{"compound": "rhombohedral BaZnAl2", "space_group": "R-3m", "method": "r²SCAN", "average volume of barium atoms by Bader partitioning [Å^3]": 31.4, "average volume of zinc atoms by Bader partitioning [Å^3]": 27.7, "average volume of aluminum atoms by Bader partitioning [Å^3]": 22.8}